At the GW (G₀W₀@HSE06) level, RbLiCuAs (space group P21/m, #11) (+3% biaxial strain in the (001) plane, other dimensions held) shows a calculated smallest direct gap of 1.763 eV. At the HSE06 hybrid DFT level, Sb3Se2 (space group C2/m) shows a calculated least direct gap of 0.54 eV. According to GGA-PBEsol, NbWMo4 (space group Cmmm, #65) has a lowest optical phonon at the zone centre (negative if imaginary) of 156.5 cm⁻¹, an electron-phonon coupling constant λ of 0.293 and an electrons' mean free path at 300 K of 15.83 nm. According to r2SCAN meta-GGA, La2CoAl4Ge2 (space group I4/mmm) has an elastic constant (C11) of 173 GPa, an elastic constant (C12) of 43.3 GPa, an elastic constant (C13) of 39.3 GPa, an elastic constant (C33) of 160 GPa, an elastic constant (C44) of 49.9 GPa and an elastic constant (C66) of 70.0 GPa. At the HSE06 + SOC level, holes in Ag2InGaTe4 (space group I-4, #82) shows a Seebeck coefficient at 300 K (doping 1e+18 per cm³) of 414 μV/K, a Seebeck coefficient at 300 K (doping 1e+19 per cm³) of 236 μV/K, a Seebeck coefficient at 300 K (doping 1e+20 per cm³) of 98 μV/K and a Seebeck coefficient at 300 K (doping 1e+21 per cm³) of 28 μV/K. At the r²SCAN + SOC level, C14H18MgO (space group C2/c, #15) shows a valence spin splitting of 0.00 meV, a valence spin splitting coefficient α of 0.00 eV Å, a conduction spin splitting of 0.00 meV and a conduction spin splitting coefficient α of 0.00 eV Å. According to r²SCAN+U, FePtGaO6 (space group P-31c, #163) has a calculated band gap of 0.10 eV. According to GGA-PBEsol, Ti2Au2AlIn (space group P-4m2, #115) has a bulk modulus of 125 GPa.